Task: estimate the r²SCAN+rVV10 result for cubic NiGeS [P2₁3] (temperature: 300).
Answer: lattice thermal conductivity along c at 300 K by the Boltzmann equation in r2SCAN 18.76 W/(m K)